Computed values

(100)-oriented PdSrSb surface (I4₁md, No. 109), slab thickness = 11.2 Å by GGA-PBEsol => γ_surf 0.94 J m⁻²
KBiCu2F8 (I422) by r²SCAN => electron effective mass m* 13.00 m0
spinel Rh₄FeCuS₈ (F4̄3m, No. 216) by r2SCAN + spin-orbit coupling => Rh orbital magnetic moment (spin quantization axis along [1 1̄ 1]) 0.003 μB, Rh orbital magnetic moment (spin quantization axis along [110]) 0.001 μB
Rb3Sc2NpTe6 (C2/m) by HSE => theoretical lowest direct bandgap 1.73 eV
L10 PtV, ε_[001] = +1%, uniaxial by optB88-vdW => mean density of states in a window of roughly ±0.2 eV centred on EF 0.738 states/eV per atom, average vF 4.465 10⁵ m/s, strain energy 1.456 meV per atom, uniaxial stress σ (positive in tension) 3.304 GPa
RhSc in contact with a-ZrO₂ by r2SCAN with HSE06 band edges (remark: a learned potential made the glass; doubtful) => Schottky barrier to the valence band 4.195 eV
L12 Pt₃Mn (Pm3̄m, No. 221) by r2SCAN+DMFT at 600 K with a fixed double counting => magnetic-ion contribution to the states at the poorer edge of the DMFT gap (0 if there is no gap or a wide band sets it) 0.00 %
half-Heusler IrNbGe by r²SCAN => reciprocal of the direction-averaged inverse hole effective mass 0.650 m0, G_Hill 83.97 GPa, Hill Young's modulus EH 221.7 GPa, elastic constant C11 289.8 GPa, elastic constant C12 163.3 GPa